{"formula": "MoNb₂(103) surface", "sg": "I4/mmm", "xc": "r2SCAN", "surface energy σ [J m⁻²]": 2.54}
{"formula": "Sn₂Cu₂Co₃Hf₃Sc₂Sb₃(011̄5) surface", "sg": "R3m", "case": "spin polarization neglected", "xc": "r2SCAN", "remark": "may be polar", "surface energy σ [J m⁻²]": 1.79}
{"formula": "NbMoMn4AlSn", "sg": "P4/mmm", "case": "(001) surface", "xc": "r2SCAN+rVV10", "surface energy σ [J m⁻²]": 1.67}
{"formula": "AlTi(010) surface", "sg": "Pmma", "case": "13.5 Å thick layer", "xc": "r2SCAN", "surface energy σ [J m⁻²]": 1.64}
{"formula": "ordered Mg₀.₅Cd₀.₅Te(010) surface", "sg": "Amm2", "case": "terminated by half a plane of CdTe, with MgTe beneath", "xc": "r2SCAN+rVV10", "surface energy σ [J m⁻²]": 0.36}
{"formula": "Sr6CdZr(BO3)6", "sg": "R-3", "case": "(01-12) surface", "xc": "r2SCAN", "surface energy σ [J m⁻²]": 0.98}
{"formula": "Zn2InGaO5", "sg": "P63/mmc", "case": "(10-12) surface, ending in half a plane of O over O, half a plane of Ga, Zn, half a plane of O and O", "xc": "r2SCAN", "surface energy σ [J m⁻²]": 1.27}
{"formula": "Hf₃N₄(302) surface", "sg": "Pnma", "xc": "r2SCAN+rVV10", "remark": "may be polar", "surface energy σ [J m⁻²]": 2.32}
{"formula": "Tl₃S₂(101) surface", "sg": "P2₁", "xc": "r2SCAN+rVV10", "surface energy σ [J m⁻²]": 0.26}
{"formula": "Sb₄Po₄SeS(001) surface", "sg": "P2/m", "xc": "r2SCAN+D4", "surface energy σ [J m⁻²]": 0.16}
{"formula": "Mn₄NbHf(112̄3) surface", "sg": "P6₃mc", "xc": "PBEsol", "surface energy σ [J m⁻²]": 3.16}
{"formula": "Ni₂Te₃O₈(100) surface", "sg": "C2/c", "case": "terminated by half a plane of O, with half a plane of Te, half a plane of O and O beneath", "xc": "r2SCAN+U", "surface energy σ [J m⁻²]": 0.53}
{"formula": "Rh₆Sc₂B(110) surface", "sg": "Fm3̄m", "xc": "r2SCAN", "surface energy σ [J m⁻²]": 2.37}
{"formula": "CaFe2O4-type Ga₂CaO₄(101) surface", "xc": "r2SCAN", "surface energy σ [J m⁻²]": 1.37}
{"formula": "Tl₂Se₃(111̄) surface", "sg": "C2/c", "case": "Tl-terminated, with Tl and Se beneath", "xc": "r2SCAN+rVV10", "surface energy σ [J m⁻²]": 0.27}
{"formula": "NiAs-type CrSb(213̄0) surface", "xc": "r2SCAN", "surface energy σ [J m⁻²]": 1.11}
{"formula": "FeSbTe(100) surface", "sg": "P2₁/c", "case": "Te-terminated, with Fe beneath", "xc": "r2SCAN", "surface energy σ [J m⁻²]": 0.46}
{"formula": "GaIn₂Te₃(100) surface", "sg": "C2/m", "case": "12.8 Å thick layer", "xc": "PBEsol", "surface energy σ [J m⁻²]": 0.31}
{"formula": "ordered Zr₀.₆Ti₀.₄N(010) surface", "sg": "Immm", "case": "8.9 Å thick layer", "xc": "r2SCAN+D3(BJ)+SOC", "surface energy σ [J m⁻²]": 1.91}
{"formula": "RhNi₃Si₄(011) surface", "sg": "P2₁/m", "case": "spin polarization neglected", "xc": "r2SCAN", "surface energy σ [J m⁻²]": 1.86}
{"formula": "Cr", "sg": "Pm-3n", "case": "(001) surface, 6.2 Å film", "xc": "vdW-DF3-opt2", "remark": "doubtful: it includes the strain energy of another functional's geometry", "surface energy σ [J m⁻²]": 3.76, "experiment": "Cr (bcc, Im-3m): mean surface energy 2.2 J/m²"}
{"formula": "Heusler InMnCu₂(111) surface", "case": "terminated by half a plane of Mn, with Cu beneath", "xc": "r2SCAN", "surface energy σ [J m⁻²]": 1.49}
{"formula": "Ni₄CaB(112̄1) surface", "sg": "P6/mmm", "case": "spin polarization neglected", "xc": "PBEsol", "surface energy σ [J m⁻²]": 2.10}
{"formula": "Sn₆SiO₈(110) surface", "sg": "F4̄3m", "xc": "r2SCAN", "surface energy σ [J m⁻²]": 0.44}